First-principles data

Q: What does PBEsol give for trigonal CdHgSSe (P3m1)?
A: The shear modulus (Hill average) is 14.97 GPa, the Young's modulus (Hill average) is 41.20 GPa, the elastic constant C11 is 76.43 GPa, the elastic constant C12 is 48.04 GPa, the elastic constant C13 is 40.64 GPa and the elastic constant C33 is 87.37 GPa.

Q: What does PBEsol give for trigonal Pb$_2$CdS$_2$Se (P$\bar{3}$m1)?
A: The shear modulus (Hill average) is 25.04 GPa, the Young's modulus (Hill average) is 66.53 GPa, the elastic constant C11 is 93.34 GPa, the elastic constant C12 is 50.33 GPa and the elastic constant C13 is 50.91 GPa.

Task: estimate the PBEsol result for chalcopyrite AgAlTe$_2$.
Answer: shear modulus (Hill average) 17.59 GPa, Young's modulus (Hill average) 47.25 GPa, elastic constant C11 66.19 GPa, elastic constant C12 42.24 GPa and elastic constant C13 42.94 GPa

Task: estimate the PET-OMAD-S (machine-learned potential) result for hexagonal LaLiSi (lanthanum lithium silicide) (P6$_3$/mmc).
Answer: shear modulus (Hill average) 32.74 GPa, Young's modulus (Hill average) 81.46 GPa, elastic constant C11 110.3 GPa, elastic constant C12 31.24 GPa, elastic constant C13 37.81 GPa and elastic constant C33 60.30 GPa

Task: estimate the PBEsol result for delafossite CuAlO2 (R-3m).
Answer: shear modulus (Hill average) 82.26 GPa, Young's modulus (Hill average) 214.5 GPa, elastic constant C11 301.9 GPa, elastic constant C12 77.06 GPa and elastic constant C33 580.8 GPa

Q: What does AM05 give for sphalerite (ZnS)?
A: The shear modulus (Hill average) is 35.20 GPa, the Young's modulus (Hill average) is 91.39 GPa, the elastic constant C11 is 104.4 GPa, the elastic constant C12 is 60.94 GPa and the elastic constant C44 is 48.61 GPa.
Experimentally, it has a shear modulus of 31.5 GPa (cubic), a Young's modulus of 75 GPa (zincblende), a C11 of 107.9 GPa (cubic, single crystal, 298 K), a C12 of 65 GPa (cubic, single crystal) and a C44 of 46.13 GPa (β, single crystal).

Task: estimate the PET-OMAD-S (machine-learned potential) result for cubic KNa$_3$Cl$_4$ (potassium sodium chloride) (Pm$\bar{3}$m).
Answer: shear modulus (Hill average) 13.13 GPa, Young's modulus (Hill average) 33.09 GPa, highest zone-centre vibration of the computed cell 235.6 cm⁻¹, Poisson's ratio (Hill average) 0.260, longitudinal speed of sound in a polycrystal 4.385 km/s and transverse speed of sound in a polycrystal 2.496 km/s

Q: What does PBEsol give for tetragonal InGaN$_2$ (indium gallium nitride) (P$\bar{4}$m2) (+1.2% [001] uniaxial strain)?
A: The shear modulus (Hill average) is 73.33 GPa, the Young's modulus (Hill average) is 190.3 GPa, the elastic constant C11 is 281.0 GPa, the elastic constant C12 is 58.06 GPa and the elastic constant C13 is 127.2 GPa.